DFT results

crystal & space group & system & method & remark & result \\
\hline
Hf2NiAl3 & P63/mmc & (11-22) surface & DFT (r2SCAN) & - & surface energy per unit area 2.02 J/m^2 \\
TmAsS & Pnma & - & DFT (r2SCAN) & - & mean Tm on-site force constant 126 N/m; mean As on-site force constant 114 N/m; mean S on-site force constant 127 N/m \\
amorphous Sb25Te75 & - & - & a learned potential & - & ρ 6.076 g/cc; atomic number density 29.009 atoms/nm³; average coordination number 3.124 \\
PdCu6Zn & P-6m2 & - & DFT (r2SCAN) & metallic, and in good metals electrons carry most of the heat & K/G 3.10; speed of sound (longitudinal) 4.91 km s⁻¹; speed of sound (transverse waves) 2.33 km s⁻¹; average speed of sound 2.62 km s⁻¹; Debye temperature (Θ$_{D}$) 339 K; minimum lattice thermal conductivity 1.0 W/(m·K) \\
Sr$_{2}$Au$_{3}$Zn$_{4}$Al & C222, orthorhombic & Ga substituting for Zn (site 2 of 3), 1 out of 12 & hybrid DFT (HSE06) & - & electronic density of states near the Fermi level (within about 0.4 eV) 0.382 states/eV per atom \\
KSrCoH6 & F-43m & Ba on K's site, in equilibrium with the phases into which the crystal would decompose & r2SCAN with HSE06 band edges & - & defect formation energy ΔH$_{D}$,q (q = +1, E$_{F}$ = E$_{V}$) -3.36 eV; defect formation energy ΔH$_{D}$,q (q = 0, E$_{F}$ = E$_{V}$) 0.81 eV \\
KGeSb & R3m, rhombohedral & - & SG4 & without LO-TO splitting & top zone-centre optical mode 219 1/cm \\
amorphous Ta56La25Hf19 oxide & - & - & DFT (r2SCAN) & a learned potential made the glass & static dielectric constant 19.037 \\
RbNaCdTe$_{2}$ & Cm, monoclinic & - & DFT (r2SCAN) & - & effective mass of electrons 0.22 m₀ \\
Ba$_{2}$CaMnO$_{6}$ & C2/c, monoclinic & - & r2SCAN+U & - & K/G 2.03; speed of sound (longitudinal) 5.91 km s⁻¹; speed of sound (transverse waves) 3.22 km s⁻¹; average speed of sound 3.59 km s⁻¹; Debye temperature (Θ$_{D}$) 440 K; minimum lattice thermal conductivity 1.2 W/(m·K) \\
Mg$_{5}$HfNb$_{5}$BO$_{21}$ & Cc, monoclinic & - & r2SCANh & - & theoretical direct band gap 4.13 eV; mass density 4.33 g/cc; E$_{hull}$ (compound itself excluded from the hull) 120 meV/atom \\
GaAl$_{2}$N$_{3}$ & Cmc2$_{1}$, orthorhombic & temperature: 300 & DFT (r2SCAN) & - & lattice contribution to the thermal conductivity at 300 K, maximized over direction (Boltzmann equation, r2SCAN functional) 113.34 W/(m·K); mean κ$_{lat}$ at 300 K with no phonon–isotope scattering (r2SCAN phonon BTE) 113.81 W/(m·K); four-phonon (4ph) share of scattering among the phonons responsible for heat transport at 300 K from the Peierls–Boltzmann equation in r2SCAN 1.7 %; r2SCAN BTE mean free path Λ$_{50}$ at 50% thermal conductivity accumulation at 300 K 642.7 nm; r2SCAN phonon thermal conductivity in the a direction at 300 K from Boltzmann transport theory 106.16 W/(m·K); lattice thermal conductivity along the b axis at 300 K (BTE, r2SCAN) 109.96 W/(m·K) \\
La$_{2}$Ag$_{4}$InSn$_{3}$ & P-4m2, tetragonal & - & DFT (r2SCAN) & - & DOS at the Fermi level (SOC included) 0.36 per eV per atom \\
EuGe(BO3)2 & R-3 & - & DFT (r2SCAN) & - & n(Eu 5d) per atom summed over filled states 0.7; occupied Eu 5d band center relative to the valence band maximum -7.17 eV; n(Eu 4f) per atom summed over filled states 7.0; occupied Eu 4f band center relative to the valence band maximum -0.08 eV; n(Ge 4s) per atom summed over filled states 0.6; occupied Ge 4s band center relative to the valence band maximum -13.01 eV \\
PdV$_{2}$S$_{4}$ & P-1, triclinic & - & DFT (r2SCAN) & - & Néel temperature 168 K; magnetic transition temperature (MFA) 404 K; θ$_{CW}$ 2.2 K; magnon bandwidth W 184 meV; speed of the fastest magnons 33 km s⁻¹; lowest magnon velocity 5.6 km s⁻¹ \\
ZnGa2Se4 & P-42m & Pm on Zn's site, in the growth that favours it most & r2SCAN with HSE06 band edges & - & formation energy for E$_{F}$ in the middle of the band gap 1.61 eV \\